Simulation summary

| Formula | Space group | Functional | Result |
|---|---|---|---|
| Fe2Se3S | Pm | DFT-r2SCAN | energy above the convex hull 38 meV atom⁻¹; crystal binding energy relative to isolated atoms 3.64 eV per atom; density 6.70 g/cm^3 |
| SrSc2Te4 | Pnma | r2SCAN+rVV10 | energy above the convex hull 0.0 meV atom⁻¹; crystal binding energy relative to isolated atoms 4.53 eV per atom; density 5.32 g/cm^3; E_form (SOC) -1.611 eV per atom |
| Na2VO(SO4)2 | P212121 | r2SCAN+U | energy above the convex hull 0.0 meV atom⁻¹; density 2.83 g/cm^3 |
| Na2AgPaS4 | P2/m | DFT-r2SCAN | energy above the convex hull 28 meV atom⁻¹; crystal binding energy relative to isolated atoms 4.29 eV per atom; density 4.82 g/cm^3; E_form (SOC) -1.396 eV per atom |
| CaFeOS | P63mc | DFT-r2SCAN | energy above the convex hull 44 meV atom⁻¹; crystal binding energy relative to isolated atoms 5.04 eV per atom; density 3.51 g/cm^3 |
| ZnSbI | Cmcm | r2SCAN+rVV10 | energy above the convex hull 3 meV atom⁻¹; crystal binding energy relative to isolated atoms 2.34 eV per atom; density 5.17 g/cm^3; E_form (SOC) -0.353 eV per atom |
| Ba4Ta2O9 | C2/c | DFT-r2SCAN | energy above the convex hull 20 meV atom⁻¹; crystal binding energy relative to isolated atoms 6.52 eV per atom; density 7.02 g/cm^3; E_form (SOC) -3.211 eV per atom |
| Ba2SrSb2 | P21/c | r2SCAN+rVV10 | energy above the convex hull 50 meV atom⁻¹; crystal binding energy relative to isolated atoms 3.63 eV per atom; density 4.61 g/cm^3; E_form (SOC) -1.237 eV per atom |
| TlNbH2Cl8 | P-1 | r2SCAN+rVV10 | energy above the convex hull 14 meV atom⁻¹; crystal binding energy relative to isolated atoms 3.24 eV per atom; density 3.39 g/cm^3; E_form (SOC) -1.202 eV per atom |
| Rb2BiPuSe4 | P2/m | r2SCAN+rVV10 | energy above the convex hull 0.0 meV atom⁻¹; crystal binding energy relative to isolated atoms 3.71 eV per atom; density 6.15 g/cm^3; E_form (SOC) -1.322 eV per atom |
| K4MgCl6 | R-3c | r2SCAN+rVV10 | energy above the convex hull 0.0 meV atom⁻¹; crystal binding energy relative to isolated atoms 3.51 eV per atom; density 2.19 g/cm^3 |
| KBaVCl6 | P-31c | r2SCAN+U+rVV10 | energy above the convex hull 71 meV atom⁻¹; density 2.74 g/cm^3 |
| Na2HgZrSe4 | P2/m | r2SCAN+rVV10 | energy above the convex hull 72 meV atom⁻¹; crystal binding energy relative to isolated atoms 3.62 eV per atom; density 5.65 g/cm^3; E_form (SOC) -1.148 eV per atom |
| MgAl2Te4 | I-4 | r2SCAN+rVV10 | energy above the convex hull 0.0 meV atom⁻¹; crystal binding energy relative to isolated atoms 3.45 eV per atom; density 4.33 g/cm^3; E_form (SOC) -0.679 eV per atom |
| LiGaH4 | Cmcm | DFT-r2SCAN | energy above the convex hull 15 meV atom⁻¹; crystal binding energy relative to isolated atoms 2.44 eV per atom; density 1.99 g/cm^3 |
| Sr2PbSi3O9 | P-1 | DFT-r2SCAN | energy above the convex hull 5 meV atom⁻¹; crystal binding energy relative to isolated atoms 6.03 eV per atom; density 4.67 g/cm^3; E_form (SOC) -2.945 eV per atom |